DFT results

Cd3Hg3S2Te4 [Pm]
functional: r²SCAN
cell volume V (Z = 1): 385.0 Å³

ScAlO3 [Imma]
functional: rigid-ion Morse (force field)
unit cell volume (Z = 4): 196.3 Å³

AcReN2H [P4/mmm]
functional: r²SCAN
unit cell volume: 62.45 Å³
number of formula units Z: 1
volume per atom: 12.49 Å³

yttrium molybdenum oxide Y$_5$Mo$_2$O$_{12}$ [C2/m, no. 12]
functional: r²SCAN
volume of the conventional unit cell (Z = 2): 501.0 Å³

LuIr4B4 [P42/n]
functional: r²SCAN
unit cell volume (18 atoms): 226.8 Å³
volume per atom: 12.60 Å³

NiZrHfGeSi [Cm, no. 8]
functional: r²SCAN
cell volume (Z = 4): 321.9 Å³

ScAuGa intermetallic [P6$_3$mc, no. 186]
functional: PET-OMat-S (machine-learned potential)
unit cell volume (Z = 2): 112.0 Å³

CdCuAgGeS$_4$ [I$\bar{4}$, no. 82]
functional: r²SCAN
volume of the conventional unit cell (Z = 2): 340.6 Å³
volume per atom: 21.29 Å³